Task: estimate the r²SCAN result for Pd$_2$CuSn (space group Pmma, No. 51).
Answer: conventional cell volume 246.2 Å³ and number of formula units Z 4

Q: What does PBE give for Zn$_6$S$_5$Te (space group Cm, No. 8)?
A: The conventional cell volume is 519.0 Å³ and the number of formula units Z is 2.

Task: estimate the r²SCAN result for half-Heusler lithium zinc nitride.
Answer: conventional cell volume (Z = 4) 115.1 Å³

Task: estimate the WC result for Li2HfSSe2 (space group C2/m).
Answer: conventional cell volume 492.7 Å³ and number of formula units Z 4

Task: estimate the r²SCAN result for RuRh$_5$Pt$_2$ (space group I4/mmm, No. 139).
Answer: conventional cell volume (16 atoms) 225.3 Å³

Q: What does PBEsol give for LaScAl$_2$O$_6$ (space group P$\bar{3}$m1, No. 164)?
A: The conventional cell volume is 117.8 Å³ and the number of formula units Z is 1.

Q: What does r²SCAN give for FeSe$_2$ (iron diselenide) (space group P1, No. 1)?
A: The conventional cell volume is 568.6 Å³ and the number of formula units Z is 8.

Q: What does PBEsol give for Lu$_2$HfSiO$_7$ (space group Cm, No. 8)?
A: The conventional cell volume is 308.8 Å³ and the number of atoms in the cell is 22.

Task: estimate the r2SCAN+U+rVV10 result for Zn2Mo3O8 (space group P63mc).
Answer: conventional cell volume (Z = 2) 283.4 Å³

Q: What does PET-OMat-S (machine-learned potential) give for Zr$_3$CN$_2$ (space group P6$_3$/mmc, No. 194)?
A: The conventional cell volume (12 atoms) is 149.6 Å³.

Q: What does PBE give for PtNiSi2 (space group Pmc21)?
A: The conventional cell volume is 110.1 Å³, the number of formula units Z is 2 and the volume per atom is 13.76 Å³.

Task: estimate the r2SCAN+D3(BJ) result for ZrPt$_3$S$_4$Se$_4$ (space group P3m1, No. 156).
Answer: conventional cell volume (12 atoms) 255.4 Å³

Task: estimate the r²SCAN result for ZnMn4S8 (space group F-43m).
Answer: conventional cell volume 968.8 Å³ and number of atoms in the cell 52

Q: What does BEEF-vdW give for CrWB$_2$ (space group I4$_1$md, No. 109)?
A: The conventional cell volume (Z = 4) is 151.8 Å³.

Task: estimate the HSE06 result for NaRhSe$_2$ (space group R3m, No. 160).
Answer: conventional cell volume (hexagonal axes) 265.7 Å³ and number of atoms in the cell 12

Q: What does B3LYP+SOC give for HgZn$_3$Te$_4$ (space group P$\bar{4}$3m, No. 215)?
A: The conventional cell volume is 256.8 Å³ and the number of formula units Z is 1.

Task: estimate the r²SCAN result for LaCu2Al3 (space group P6/mmm).
Answer: conventional cell volume 105.4 Å³ and number of atoms in the cell 6

Task: estimate the SOGGA11 result for PdAuMg (space group I4mm).
Answer: conventional cell volume 101.6 Å³ and number of formula units Z 2

Task: estimate the r2SCAN+rVV10 result for Y3CuAs2O2 (space group P21/m).
Answer: conventional cell volume (Z = 2) 286.2 Å³

Task: estimate the LDA result for CsSnBr$_3$ (cesium tin tribromide) (space group I4/mcm, No. 140).
Answer: conventional cell volume 716.2 Å³, number of formula units Z 4 and volume per atom 35.81 Å³

Q: What does Stillinger-Weber (force field) give for HgZnTe$_2$ (space group P$\bar{4}$m2, No. 115)?
A: The conventional cell volume is 123.7 Å³ and the number of formula units Z is 1.

Q: What does PBE give for Cd$_2$SSe (space group R$\bar{3}$m, No. 166)?
A: The conventional cell volume (hexagonal axes, 12 atoms) is 266.6 Å³.

Task: estimate the r²SCAN result for Hf$_2$TaC$_3$ (space group Immm, No. 71).
Answer: conventional cell volume 143.2 Å³ and number of formula units Z 2

Q: What does PET-OMat-S (machine-learned potential) give for HgCePd (space group P-62m)?
A: The conventional cell volume is 206.3 Å³ and the number of atoms in the cell is 9.

Q: What does r²SCAN give for YZrPd$_6$ (space group Fm$\bar{3}$m, No. 225)?
A: The conventional cell volume is 527.7 Å³ and the number of formula units Z is 4.

Q: What does GAM give for Ca$_2$PoTe (space group P4/mmm, No. 123)?
A: The conventional cell volume (Z = 1) is 143.9 Å³.

Task: estimate the SevenNet-0 (machine-learned potential) result for GeSc2Se2Te2 (space group I-4m2).
Answer: conventional cell volume (Z = 2) 372.8 Å³ and volume per atom 26.63 Å³

Task: estimate the PBEsol result for UAuAs$_2$ (space group P4/nmm, No. 129).
Answer: conventional cell volume (8 atoms) 153.1 Å³

Q: What does r²SCAN give for La$_2$Fe$_2$Ge$_2$N (space group C2/m, No. 12)?
A: The conventional cell volume is 265.7 Å³, the number of formula units Z is 2 and the volume per atom is 18.98 Å³.

Q: What does r²SCAN give for TiFe2Cr (space group P4/mmm) (remark: doubtful)?
A: The conventional cell volume is 51.33 Å³ and the number of atoms in the cell is 4.

Q: What does rev-vdW-DF2 give for Hf$_3$S$_3$Se$_2$Te (space group Cm, No. 8)?
A: The conventional cell volume is 437.5 Å³, the number of atoms in the cell is 18 and the volume per atom is 24.30 Å³.

Task: estimate the PBE result for B$_2$NAs (space group R3m, No. 160).
Answer: conventional cell volume (hexagonal axes, 12 atoms) 119.3 Å³ and volume per atom 9.938 Å³